First-principles data

formula  space group  method  remark  result
tetragonal La<sub>2</sub>Ti<sub>2</sub>O<sub>5</sub>Se<sub>2</sub>  No. 139  MACE-MPA-0+D3(BJ) (machine-learned potential)  -  volume of the conventional unit cell (22 atoms) 366.3 Å³
trigonal Ti<sub>2</sub>RuAl  No. 156  PET-MAD-S 1.6 (machine-learned potential)  -  cell volume V (4 atoms) 63.64 Å³
CaCd2Fe(SO4)4  Pm  DFT-r2SCAN  -  unit cell volume 292.8 Å³; number of formula units Z 1
MgH4O2Br2  C2/m  SevenNet-l3i5 (machine-learned potential)  -  cell volume 293.4 Å³; number of atoms in the cell 18; volume per atom 16.30 Å³
monoclinic ZnSbS<sub>3</sub>  No. 12  HSE06+D3(BJ)  doubtful: it relaxed to a cell whose proportions differ from the given one's by over 8%  volume of the conventional unit cell (Z = 4) 427.2 Å³
tetragonal Cd<sub>2</sub>CuZnO<sub>4</sub>  No. 111  MS-B86bl  -  volume of the conventional unit cell (Z = 1) 111.8 Å³; volume per atom 13.97 Å³
cubic Co<sub>2</sub>CuAl  No. 225  HSEsol  doubtful  cell volume V 199.1 Å³; number of atoms in the cell 16
monoclinic P<sub>2</sub>SeS<sub>2</sub>  No. 8  r²SCAN+D4  -  conventional cell volume 419.7 Å³; number of atoms in the cell 20; volume per atom 20.99 Å³
hexagonal thallium(I) hexafluorosilicate (Tl<sub>2</sub>SiF<sub>6</sub>)  No. 186  DFT-r2SCAN  -  conventional cell volume (18 atoms) 286.4 Å³
LiBiP2O7  C2  DFT-r2SCAN  -  conventional cell volume 268.2 Å³; number of atoms in the cell 22
Heusler TaCo<sub>2</sub>Al  -  EAM (force field)  -  cell volume (Z = 4) 219.5 Å³
monoclinic Ga<sub>2</sub>AlN<sub>2</sub>P  No. 8  MACE-MPA-0 (machine-learned potential)  -  cell volume V 338.1 Å³; number of atoms in the cell 24
monoclinic Mg<sub>3</sub>Cd<sub>3</sub>SSe<sub>5</sub>  No. 8  DFT-r2SCAN  -  volume of the conventional unit cell 645.6 Å³; number of formula units Z 2; volume per atom 26.90 Å³
trigonal SrGaSiH  No. 156  DFT-PBEsol  -  unit cell volume 72.17 Å³; number of atoms in the cell 4; volume per atom 18.04 Å³
monoclinic KSbS<sub>2</sub>  No. 15  DFT-HSE06  -  conventional cell volume 486.1 Å³; number of formula units Z 4
trigonal Al<sub>3</sub>B<sub>3</sub>N<sub>3</sub>SbP<sub>2</sub>  No. 157  DFT-HSE06  -  unit cell volume (Z = 1) 147.0 Å³